Calculated properties

At the r2SCAN level, a dilute Bi solute in Zr3Te (I-4) (remark: it replaces Te) shows a solution energy E_sol at solute saturation of 0.00 eV and a volume difference relative to the pure host of 4.4 Å³ per solute atom. According to r2SCAN, a dilute Al solute in MnCoP (Pnma) (remark: it replaces P) has a solution energy E_sol at solute saturation of 0.94 eV and a volume difference relative to the pure host of 5.6 Å³ per solute atom. According to r2SCAN, an isolated Cu impurity in Nb4Ni2N (No. 227) (remark: it replaces Ni) has a solution energy E_sol at solute saturation of -0.19 eV and a volume difference relative to the pure host of 0.8 Å³ per solute atom. At the r2SCAN level, an isolated Cu impurity in α-Ta2C (No. 164) (remark: it replaces Ta) shows a solution energy E_sol at solute saturation of 2.76 eV and a volume difference relative to the pure host of -2.5 Å³ per solute atom. At the r2SCAN level, an isolated As impurity in Zr3Ge (No. 86) (remark: it replaces Ge) shows a solution energy E_sol at solute saturation of -0.07 eV and a volume difference relative to the pure host of -1.4 Å³ per solute atom. According to r2SCAN, an isolated Ba impurity in LaRh3Si2 (No. 74) (remark: it replaces La) has a solution energy E_sol at solute saturation of 0.07 eV and a volume difference relative to the pure host of 3.6 Å³ per solute atom. According to r2SCAN, an isolated Zn impurity in Ca2Pd5Cu2In (No. 127) (remark: it replaces Cu) has a solution energy E_sol at solute saturation of 0.03 eV and a volume difference relative to the pure host of 2.0 Å³ per solute atom. At the r2SCAN level, an isolated Sb impurity in rhombohedral MoB2 (remark: it replaces B) shows a solution energy E_sol at solute saturation of 4.92 eV and a volume difference relative to the pure host of 16.3 Å³ per solute atom.